First-principles data

r2SCAN run on CsNa2 in Imma finished: volume of the conventional unit cell = 738.4 Å³, number of atoms in the cell = 12